Simulation summary

* Al4BP5 [R3m]: hybrid DFT (HSE06) calculated E_g (direct) 1.961 eV
* HfTi4S10 [C2/m]: PBEsol0 calculated E_g (direct) 1.527 eV
* zinc-blende CdSe [F-43m], -1.2% biaxial strain parallel to (110): HSEsol calculated E_g (direct) 1.328 eV [measured: unstrained CdSe (sphalerite, F-43m): band gap = 1.7 eV (300 K, direct)]
* CaCd2Zn2Te5 [R3m], uniaxial [0001] strain of +1.5%: hybrid DFT (HSE06) calculated E_g (direct) 1.531 eV, strain energy 1.403 meV/atom, uniaxial stress (+ tensile, − compressive) 0.881 GPa
* rhombohedral perovskite KNbO3, +0.5% biaxial strain parallel to (10-10): v2-sregTM calculated E_g (direct) 3.303 eV
* Al6P3As2Sb [Pmm2], lattice fixed to that of Ga6P3As2Sb: DFT (r2SCAN) calculated E_g (direct) 1.284 eV
* In2S2Se [Imm2]: DFT (PBEsol) (remark: doubtful: the gap is so narrow that the bands may be crossed or inverted) calculated E_g (direct) 0.210 eV
* HgBe3S2Se2 [Pmm2], -1.6% biaxial strain in the (001) plane: HISS calculated E_g (direct) 2.760 eV
* BaAgBi [P63/mmc]: HISS calculated E_g (direct) 0.273 eV
* CsMg4PAs2 [P4/mmm], +2% biaxial strain in (100), no Poisson relaxation: DD-PBE0 calculated E_g (direct) 2.276 eV
* InP, strained +2.4% in shear between [110] and [001]: hybrid DFT (HSE06) calculated E_g (direct) 1.307 eV [measured: unstrained InP (F-43m): band gap = 1.35 eV (300 K)]
* rhombohedral silver fulminate (AgNCO), under 4 GPa pressure: hybrid DFT (HSE06) calculated E_g (direct) 4.390 eV
* Na5H4F [R-3m]: SCAN calculated E_g (direct) 4.875 eV
* Li2GaF5 [P4/mmm]: DFT (r2SCAN) calculated E_g (direct) 6.056 eV
* LaAl2GaN4 [Pmm2]: hybrid DFT (HSE06) calculated E_g (direct) 2.678 eV
* HfSnGe2O8 [Cmmm]: DFT (PBEsol) calculated E_g (direct) 1.772 eV
* Ga2Ti2O7 [P21/c], (010) surface, 9.8 Å film: DFT (r2SCAN) calculated E_g (direct) 3.020 eV
* ordered Cs0.5Rb0.5PbI3 [Pmn21]: DSH calculated E_g (direct) 3.810 eV
* Zn2CdO3 [Cmc21]: evGW0@r2SCAN calculated E_g (direct) 1.479 eV
* Ga2STe2 [Imm2], +1.5% biaxial strain in the (100) plane: optB88-vdW calculated E_g (direct) 1.416 eV
* LaAlCO [P63mc]: HSE12s calculated E_g (direct) 2.288 eV
* HfRuI6 [P-31m]: DFT (LDA) calculated E_g (direct) 1.052 eV
* PdTeO3 [P21/m]: hybrid DFT (HSE06) calculated E_g (direct) 2.461 eV
* Y2TeSeF2 [C2/m], -0.5% biaxial strain parallel to (010): TM calculated E_g (direct) 1.122 eV
* SrH2S2 [P-3m1]: revPBE0 calculated E_g (direct) 5.741 eV
* ordered InSe0.5S0.5 [P-6m2], +1% biaxial strain parallel to (0001): rev-vdW-DF2 calculated E_g (direct) 0.236 eV
* Cs3Ag3P2 [R-3m]: DFT (r2SCAN) calculated E_g (direct) 1.780 eV
* C7H10O5 [P21], under 1.5 GPa pressure: MS-PBEl calculated E_g (direct) 4.995 eV
* gamma-InSe [R3m], free-standing 2D crystal, number of layers: 1: PBEsol+D3(BJ) calculated E_g (direct) 1.624 eV [measured: bulk InSe (rhombohedral, R3m): smallest direct gap = 1.35 eV]
* CsPb2F5 [I4/mmm], uniaxial [100] strain of -0.8%: DD-r2SCANH calculated E_g (direct) 6.416 eV
* SrGaPO [P3m1], lattice fixed to that of BaGaPO: DFT (PBEsol) calculated E_g (direct) 1.425 eV
* Li2SnF6 [R3], lattice fixed to that of Li2PbF6: hybrid DFT (HSE06) calculated E_g (direct) 7.852 eV